First-principles data

Formula & Space group & Functional & Remark & Result \\
\hline
Sb$_4$Se$_3$ & R$\bar{3}$m & r²SCAN+D4 & - & net magnetic moment 0.00 μB per formula unit \\
Fe$_2$AsO$_5$ & C2/c & PBE+U & - & total spin moment per formula unit 0.00 μB \\
Pb$_4$SnTeS$_4$ & R3m & r²SCAN+rVV10 & - & magnetic moment 0.00 μB per formula unit \\
MnTiTe$_4$ & P2/m & r²SCAN+rVV10 & - & total spin moment 3.35 μB/formula unit \\
TiO2 & C2 & r²SCANh & - & total magnetic moment 0.00 μB/formula unit \\
SrMnGeO$_5$ & C2/c & r²SCAN+U & - & magnetic moment 0.00 μB per formula unit \\
Hf$_2$Zr$_2$Cr$_3$Fe$_5$ & P6$_3$/mmc & DFT-PBE & another spin order may be lower & magnetic moment 7.58 μB per formula unit \\
Ca$_2$BiScO$_6$ & P2$_1$/c & DFT-r2SCAN & - & total spin moment 0.00 μB per formula unit \\
Heusler Ni$_2$HfGa & - & r²SCAN+rVV10 & - & total magnetic moment per formula unit 0.00 μB \\
CuSbAs$_2$ & I$\bar{4}$2d & DFT-r2SCAN & - & net moment 0.00 μB/formula unit \\
Cs$_2$Cu(SeO$_3$)$_2$ & C2/m & DFT-r2SCAN & - & total magnetic moment per formula unit 0.00 Bohr magnetons \\
GaSbSe & P$\bar{3}$m1 & r²SCAN+rVV10 & - & net magnetic moment 0.00 μB per formula unit \\
YGe$_3$ & Cmcm & DFT-PBEsol & - & total spin moment 0.00 μB per formula unit \\
Sc$_4$V$_2$O$_9$ & P$\bar{3}$c1 & r²SCAN+U & - & net magnetic moment 0.00 μB per formula unit \\
GdScO3 & Pnma & r²SCAN0 & in its own antiferromagnetic order & M$_{tot}$ 0.00 μB per formula unit \\
Y$_4$Zn$_3$In & R$\bar{3}$m & DFT-r2SCAN & - & total magnetic moment 0.00 μB/formula unit \\
Li2MgSnTe4 & Pm & r²SCAN+rVV10 & - & total spin moment per formula unit 0.00 μB \\
K$_2$NaFeF$_6$ & Fm$\bar{3}$m & DFT-HSE06 & other calculations of this phase find no net moment & magnetic moment 5.0 μB per formula unit \\
Cs4ZrSe4 & P-421c & DFT-PBE & - & total spin moment per formula unit 0.00 μB \\
Ir$_2$CoPt & R3m & vdW-DF2 & another spin order may be lower & net magnetic moment 1.67 μB/formula unit \\
Mn2NiO8 & P-3 & LDA+U+SOC & - & magnetic moment 1.99 μB/formula unit \\
CsCl-type ZrCu & - & DFT-PBE & - & magnetic moment 0.4 μB/formula unit \\
FeHfO$_3$ & Cc & r²SCAN+U & - & magnetic moment per formula unit 0.00 μB \\
Li2RhH3 & Immm & DFT-PBEsol & - & total magnetic moment 0.00 μB/formula unit \\
FeRhCu4 & Amm2 & DFT-r2SCAN & another spin order may be lower & total spin moment per formula unit 3.51 μB \\
BaCa2CuF8 & P-1 & r²SCAN+U & - & M$_{tot}$ 0.00 μB per formula unit \\
Li3LuP2 & P-3m1 & DFT-r2SCAN & - & net moment per formula unit 0.00 μB \\
Gd$_2$Pd$_2$Ge & Fdd2 & PBE+U & another spin order may be lower & M$_{tot}$ 15.16 μB per formula unit \\
CsAsCl$_4$ & P2$_1$ & r²SCAN+rVV10 & - & total spin moment 0.00 μB/formula unit \\
La$_2$Zn$_6$Ge$_3$ & P$\bar{6}$2m & DFT-r2SCAN & - & net magnetic moment 0.00 μB per formula unit \\
PdNi & R-3m & DFT-PBEsol & - & magnetic moment 1.10 μB/formula unit \\
Na$_3$MgRu$_2$O$_6$ & P$\bar{1}$ & DFT-r2SCAN & - & total magnetic moment per formula unit 0.00 μB \\